[r²SCAN] monoclinic potassium heptafluoroprotactinate(V) [No. 15], (0 0 1) surface plane, terminated by half a plane of F over half a plane of F and F: filled surface-state position with respect to the VB maximum = 0.10 eV, direction-averaged surface stress (tensile positive) = 0.0 N/m
[r²SCAN+rVV10] LaAgTeS [R-3m], (0001) surface, ending in Ag over Te: filled surface-state position with respect to the VB maximum = 0.34 eV, direction-averaged surface stress (tensile positive) = -1.0 N/m
[r²SCAN] tetragonal barium tungsten oxide, (1 1 0) surface plane, terminated by O over O: filled surface-state position with respect to the VB maximum = 0.59 eV, direction-averaged surface stress (tensile positive) = 0.7 N/m
[r²SCAN] Rb2PdC2 [P-3m1], (10-10) surface, ending in Rb over PdC2: filled surface-state position with respect to the VB maximum = 0.19 eV, direction-averaged surface stress (tensile positive) = 0.4 N/m
[r²SCAN] monoclinic zinc germanium dinitride [No. 14], (2 1 0) surface plane, terminated by N over GeN (out of ZnGeN2), Zn (out of ZnGe), Ge (out of ZnGe), ZnN (out of ZnGeN2) and N: filled surface-state position with respect to the VB maximum = 1.09 eV, direction-averaged surface stress (tensile positive) = -0.6 N/m
[r²SCAN] orthorhombic Ca5Ga6O14 [No. 36], (0 1 0) surface plane, terminated by 2 O (out of CaO2) over O, half a plane of Ga, Ca (out of CaO2) and 2 O: filled surface-state position with respect to the VB maximum = 1.02 eV, depth of empty surface states below the conduction band minimum = 0.18 eV, direction-averaged surface stress (tensile positive) = 0.5 N/m
[r²SCAN+rVV10] antifluorite dirubidium selenide [No. 225], (3 3 1) surface plane, terminated by Rb over Se: filled surface-state position with respect to the VB maximum = 0.29 eV, direction-averaged surface stress (tensile positive) = 0.2 N/m
[r²SCAN+rVV10] CsSmS2 [R-3m], (10-11) surface, ending in half a plane of Cs over S (remark: 4f levels left out): filled surface-state position with respect to the VB maximum = 0.15 eV, direction-averaged surface stress (tensile positive) = 0.3 N/m